First-principles data

| formula | space group | theory | result |
|---|---|---|---|
| Cs3HSe | Pmmn | r2SCAN+rVV10 | dNN(Cs–H) 2.98 angstrom; dNN(Cs–Se) 3.50 angstrom |
| Pr2MoB2O9 | P-1 | r2SCAN | mh* (12° from b*) 3.0 mₑ; hole effective mass along a 12 mₑ |